Within DFT (r2SCAN), hexagonal Zr6RhSe2 [P-62m] is found to have a width of hyperbolic range of 0.00 eV and a mean interband ε2 from 800 to 2500 nm of 46.
Within DFT (r2SCAN), hexagonal La3MnGaS7 [P6_3] is found to have a gap slope with pressure of 0.0 meV/GPa, a computed gap slope with log volume of 0.00 eV, a computed least direct gap slope with log volume of -0.25 eV, a log moment slope with log volume of 0.17 and a hydrostatic bulk modulus of 58.8 GPa.
Within hybrid DFT (HSE06), the point defect O(i) in rhombohedral Si5O(PO4)6 [R-3] (remark: further charges may be stable) is found to have a transition level above valence band (0/-1) of 2.96 eV, a transition level below conduction band (0/-1) of 4.89 eV, a transition level above valence band (-1/-2) of 4.19 eV and a transition level below conduction band (-1/-2) of 3.65 eV.
Within DFT (r2SCAN), rhombohedral Sr6CaSn(BO3)6 [R-3] is found to have a gap slope with pressure of 66.3 meV/GPa, a computed gap slope with log volume of -5.13 eV, a computed least direct gap slope with log volume of -5.28 eV and a hydrostatic bulk modulus of 77.3 GPa.
Within r²SCAN+rVV10, indium zinc tungsten oxide glass (Zn/(In+Zn+W) = 0.12, W/(In+Zn+W) = 0.06) (remark: a learned potential made the glass) is found to have a mean Born charge (In) of 3.29 e, a mean Born charge (O) of -2.16 e, a mean Born charge (W) of 5.82 e and a mean Born charge (Zn) of 2.13 e.
Within DFT (r2SCAN), tetragonal La2AuGa10 [I4/mmm] is found to have a permittivity at 633 nm (ε1) of -3.6 and a permittivity at 633 nm (ε2) of 30.
ZrVSi on CdTe(110) was studied in r²SCAN with HSE06 band edges (remark: this method failed its lab check), where its electron barrier equals -0.03 eV and its hole barrier equals 1.27 eV.
monoclinic MoOBr3 [P2_1/c] was studied in r²SCAN+U+rVV10, where its hole mass (at 2° from the normal to the ab plane) equals 3.3 m_e, its hole mass (along b) equals 3.4 m_e and its hole mass (at 2° from a) equals 31 m_e.
A disordered solid solution of Y0.246Sc0.754N [Fm-3m] was studied in DFT (r2SCAN), where its formation energy equals -2.07 eV/atom.
The P(Si)–H(i) pair in diamond cubic Si [Fd-3m] was studied in DFT (r2SCAN), where its transition level above valence band (+2/0) equals -0.07 eV.
Holes in Ag2MgSiSe4 [I-42m] was studied in r²SCAN + SOC, where its Seebeck coefficient at 300 K (doping 1e+18 per cm³) equals 616 μV/K, its Seebeck coefficient at 300 K (doping 1e+19 per cm³) equals 419 μV/K, its Seebeck coefficient at 300 K (doping 1e+20 per cm³) equals 228 μV/K and its Seebeck coefficient at 300 K (doping 1e+21 per cm³) equals 75 μV/K.
Within DFT (r2SCAN), tetragonal KLaZrO4 [P-42_1m] is found to have a hole mass (in the ab plane) of 9.8 m_e.